First-principles data

When ordered Sc0.5In0.5N (space group #65) (superlattice period 1 + 1) is calculated with hybrid DFT (HSE06), the average distance between Sc and its 4 nearest neighbours is 2.100 Å.